compound; space group; case; theory; remark; result
Cu6CrHf; P4/mmm; (1,1) superlattice; PBEsol; -; "calculated density 9.643 g/cm^3; mean NN distance 2.612 Å; unit-cell parameter a 3.767 Å; cell length c 7.425 Å; average distance from Cr to its 12 nearest neighbors 2.618 Å; average distance from Hf to its 12 nearest neighbors 2.684 Å"
Al2GeO4F2; Pnma; Ga on Ge's site; r2SCAN with HSE06 band edges; further charges may be stable; luminescence band width at room temperature for capture of an electron by the defect with charge 0 0.82 eV
AlSc2N3; I4/mmm; +2.25% uniaxial deformation along [001]; GW (G0W0 from r2SCAN); -; calculated E_gap 1.4 eV
La3Co2C2N3; I4/mmm; -; r2SCAN; -; "G-modulus 86.0 GPa; Young's modulus E 221 GPa; Poisson's ratio (μ) 0.28; calculated density 7.42 g/cm^3; bulk modulus (K) 169 GPa; universal anisotropy index A^U 0.54"